DFT results

MoSeTe (P6₃mc, hexagonal), 2D sheet, layer count 3 by PBE+D3(BJ) -> cleavage energy Ecl 0.68 J/m²
Hf4Mn5Fe3 (Amm2), double counting: fixed, kelvin: 600 by PBEsol+DMFT at 600 K with a fixed double counting, paramagnetic -> DMFT bandgap Eg in the PM phase 0.0 eV, DMFT quasiparticle mass enhancement m*/mb 2.3, Sommerfeld parameter γ per f.u. in dynamical mean-field theory (DMFT) 137.0 mJ/(mol K²), largest screened local moment along one axis from paramagnetic DMFT 1.3 μ_B, largest unscreened (instantaneous) local moment along one axis within DMFT 2.46 μ_B
NaO₄ (C2/m, monoclinic) by r2SCAN meta-GGA -> density 2.24 g/cm³, decomposition energy (negative if stable) -13 meV atom⁻¹, cohesive energy Ec 3.03 eV/atom
LaRu2Si2 (I4/mmm) by DFT (PBE) -> atomic volume 18.0 Å³/atom
SeO₂ (Pbcm, orthorhombic) by r²SCAN+rVV10 -> modulus of rigidity 21 GPa, Young's modulus 52 GPa
Li₄H₃I (Pm-3m, cubic) by DFT-LDA -> Hill shear modulus 20.86 GPa, Hill-averaged Young's modulus 50.28 GPa, largest normal-mode wavenumber at the simulation cell's Brillouin-zone center 621.9 cm⁻¹, ν (Hill average) 0.205, longitudinal sound velocity vl (polycrystalline) 5.053 km/s, vt (polycrystal) 3.076 km/s
AuKBr₃Cl (P-1, triclinic) by r²SCAN+rVV10 -> density 4.75 g/cm³, cohesive energy Ec 2.67 eV/atom [expt.: AuKBr3Cl (phase not stated): density 4.57 g/cm³ (pycnometry)]
Mo₂O₅ (Cmmm, orthorhombic) by r²SCAN+U -> density 4.87 g/cm³, decomposition energy (negative if stable) 65 meV atom⁻¹, density of states at the Fermi energy 0.12 per eV per atom